Calculated properties

At the HSE06 level, S3TeZn4 (R3m) shows a cell volume (hexagonal axes) of 528.9 Å³ and a number of formula units Z of 3.

According to PET-OMat-S (machine-learned potential), In2GaAs3 (P3m1) has a volume of the conventional unit cell (Z = 1) of 166.5 Å³ and a volume per atom of 27.74 Å³.